First-principles data

C14H9BrO3S in P21
functional: r2SCAN+rVV10
density-of-states mass of conduction electrons: 12 mₑ
Nc at room temperature: 1.1e+21 per cm³
spacing of the two lowest CBs: 0.00 eV
hole mass: 13 mₑ
density-of-states mass md* for holes: 11 mₑ
effective density of states in the valence band at room temperature: 8.9e+20 per cm³

KCoVCl6 in C2, no. 5
functional: r2SCAN+U+rVV10
density-of-states mass of conduction electrons: 7.3 mₑ
Nc at room temperature: 4.9e+20 per cm³
energy offset of the next same-spin conduction band: 1.25 eV
exchange splitting between the conduction band minima of the two spin channels: 1.22 eV
hole mass: 6.6 mₑ
density-of-states mass md* for holes: 3.4 mₑ